DFT results

Q: What does LDA give for monoclinic BaNbO6Ta in Cm (-0.75% [001] uniaxial strain)?
A: The calculated band gap is 3.38 eV.